{"formula": "NaGdBr4", "sg": "P-1", "xc": "r²SCAN+rVV10", "unit cell volume (Z = 2) [Å³]": 351.0}
{"formula": "TlPaO3", "sg": "Fd-3m", "xc": "r2SCAN", "unit cell volume [Å³]": 1523, "number of atoms in the cell": 80}
{"formula": "Nb2MnVPt4", "sg": "Cmmm", "xc": "PBEsol", "unit cell volume (Z = 2) [Å³]": 236.4}
{"formula": "HgZn2S3", "sg": "Cc", "xc": "r²SCAN+rVV10", "unit cell volume (24 atoms) [Å³]": 508.3}